DFT results

r²SCAN+rVV10 gives hcp hafnium a cohesive energy per atom of 6.69 eV per atom. When it is measured, the cohesive energy is 619.2 kJ/mol (enthalpy of atomisation).
r²SCAN+rVV10 predicts that tetragonal scheelite BiVO4 (I41/a) has a cohesive energy per atom of 5.32 eV per atom.